Computed values

When Mg2Zn2SnPbO8 (C2/m) is calculated with HSE12, the computed direct gap Eg,dir is 3.459 eV.
We ran hybrid DFT (HSE06) on K3BP2(110) surface (C2/c) (6.2 Å thin film) and found that its computed direct gap Eg,dir is 1.992 eV.